## HfNbSeSTe2 [P1]
r²SCAN+rVV10 results
remark: doubtful: the average over energy may be far from the value at the Fermi level itself, and can even change the other way
density of states within about 0.4 eV of the Fermi level: 0.467 states/eV per atom

## Ti5CuSb2 [I4/mcm]
r2SCAN results
thermal pressure at 300 K (a): 4.3 MPa/K
thermal pressure at 300 K (b): 4.3 MPa/K
thermal pressure at 300 K (c): 3.9 MPa/K

## CdO2Pb [#25], at 8 GPa
LDA results
electron effective mass: 0.39 electron masses

## indium monoselenide (InSe) [#12]
rev-vdW-DF2 results
shear modulus (Hill average): 13.35 GPa
Young's modulus (Hill average): 34.16 GPa
Poisson's ratio (Hill average): 0.279

## ZrSnSb [P4/nmm]
r2SCAN results
states at the Fermi level per eV per atom of its element (Zr 4d): 0.57
states at the Fermi level per eV per atom of its element (Sn 5s): 0.026
states at the Fermi level per eV per atom of its element (Sn 5p): 0.19
states at the Fermi level per eV per atom of its element (Sb 5s): 0.010
states at the Fermi level per eV per atom of its element (Sb 5p): 0.27

## BiLaS5Sn [#26]
r²SCAN+rVV10 results
volume: 22.2 Å³ per atom

## ordered Cs2CdSe1.5S0.5 [#8]
r²SCAN+D3(BJ)-ATM results
formation energy: -1.23 eV per atom

## Cr2MnSe4 [#12], (110) surface, terminated by Se over Cr
r2SCAN results
mean surface energy: 0.76 J/m²
filled surface states above valence top: 0.18 eV
empty surface states below conduction bottom: 0.18 eV
mean tensile surface stress averaged over directions: 0.4 N/m

## Zr2IrAl3 [R-3m]
r2SCAN results
states at the Fermi level per eV per atom of its element (Zr 4d): 0.90
states at the Fermi level per eV per atom of its element (Ir 5d): 0.46
states at the Fermi level per eV per atom of its element (Al 3p): 0.17

## Ag3SiSr [#129]
r2SCAN results
interband ε2 (0.5 eV): 19
interband ε2 (0.75 eV): 13
interband ε2 (1 eV): 13
interband ε2 (1.25 eV): 20
interband ε2 (1.5 eV): 20
interband ε2 (2 eV): 20

## Fr2O3Sn [#63]
r²SCAN shifted to the HSE06 gap results
refractive index at 589 nm (along a): 1.90
refractive index at 589 nm (along b): 1.90
refractive index at 589 nm (along c): 1.92

## Ag3Te4Zr [#215], (100) surface
r2SCAN results
surface energy: 0.29 J/m²

## Rb2MgSnS4 [I-4]
r²SCAN+rVV10 results
mean Bader basin volume (Rb): 28.5 Å³
mean Bader basin volume (Mg): 6.6 Å³
mean Bader basin volume (Sn): 18.6 Å³
mean Bader basin volume (S): 37.2 Å³

## rooseveltite (bismuth arsenate), at 300 K
r2SCAN results
lattice thermal conductivity within one 100 nm grain (a): 1.5 W/(m K)
lattice thermal conductivity within one 100 nm grain (b): 1.0 W/(m K)
lattice thermal conductivity within one 100 nm grain (c): 1.4 W/(m K)

## RhRu5Ta4 [#12]
r2SCAN results
elastic constant (C46): -26.1 GPa

## DyYFe4 [F-43m]
r2SCAN results
volume: 16.4 Å³ per atom

## Sc3Ir4Al [Pmmm]
r2SCAN results
interband ε2 (3 eV): 9.5
interband ε2 (5 eV): 17

## LaSiZn [#119]
r2SCAN results
unscreened plasma energy of free electrons: 2.95 eV
least unscreened plasma energy over polarisations: 2.89 eV
lowest plasmon: 13.58 eV
sunlight absorbed by an opaque piece: 51 %
daylight through a 10 nm film: 27 %
width of hyperbolic range: 0.00 eV

## InNSc2Zn [#123]
MACE-MPA-0 (machine-learned potential) results
formation energy: -0.76 eV per atom

## Nb2PS10 [#18], substitutional fluorine on the sulfur site (FS), site 4c at 0.19 0.72 0.07
r²SCAN+rVV10 with HSE06 band edges results
remark: further charges may be stable
transition level above valence band (+1/-1): 0.71 eV
transition level below conduction band (+1/-1): 1.65 eV

## CHf8N4 [#166]
r2SCAN results
plasma frequency: 3.44 eV
rms Fermi velocity: 3.77 ×10⁵ m/s
resistivity times mean free path: 16.5 ×10⁻¹⁶ Ω m²
lowest plasma frequency: 3.18 eV
highest plasma frequency: 3.57 eV
resistivity times mean free path along best axis: 16.0 ×10⁻¹⁶ Ω m²

## CeCoSi [P4/nmm]
r2SCAN results
elastic constant (C11): 155 GPa
elastic constant (C12): 24.8 GPa
elastic constant (C13): 50.1 GPa
elastic constant (C33): 97.5 GPa
elastic constant (C44): 29.6 GPa
elastic constant (C66): 66.7 GPa

## BaCaMnTe3 [Cmcm]
r²SCAN+rVV10 shifted to the HSE06 gap results
calculated onset above band gap: 0.51 eV
onset of direct absorption at 10 per μm: 2.84 eV
direct absorption at 589 nm: 0.00 per μm
efficiency of an ideal solar cell 0.5 μm thick by direct absorption: 11.7 %

## SrGaSiH [P3m1]
r2SCAN results
density: 4.13 g/cm³
energy above competing phases: -17 meV/atom
cohesive energy: 3.42 eV/atom

## Mn2P2Sr [#164]
r²SCAN+rVV10 results
density: 4.13 g/cm³
cohesive energy: 4.17 eV/atom

## C6F5OTl [#2]
r²SCAN+rVV10 and r²SCAN results
strongest infrared line: 1507 cm-1
strongest infrared line's intensity: 681 km/mol
total infrared intensity: 3538 km/mol
highest polar longitudinal frequency: 1665 cm-1

## ordered Sr0.5Ca0.5GaN [#99]
r2SCAN results
states at the Fermi level: 0.16 per eV per atom

## O3SnTi [#11]
r²SCAN and r²SCAN+rVV10 results
highest polar longitudinal frequency: 851 cm-1

## C16H20N2O [#5]
r²SCAN+rVV10 results
mean Bader basin volume (C): 10.1 Å³
mean Bader basin volume (H): 6.7 Å³
mean Bader basin volume (O): 17.3 Å³
mean Bader basin volume (N): 13.6 Å³

## KMnSn2Cl8 [P-1]
r²SCAN+U+rVV10 shifted to the HSE06 gap results
calculated onset above band gap: 0.15 eV
direct absorption at 589 nm: 8.0 per μm
efficiency of an ideal solar cell 0.5 μm thick by direct absorption: 26.2 %

## L12 MnPt3 [#221], +0.8% biaxial strain in the (110) plane
PBEsol results
lowest optical phonon at the zone centre (negative if imaginary): 120.7 cm⁻¹

## C11H8ClN3O [P-1]
r²SCAN + SOC results
valence spin splitting: 0.00 meV
valence spin splitting coefficient α: 0.00 eV Å
conduction spin splitting: 0.00 meV
conduction spin splitting coefficient α: 0.00 eV Å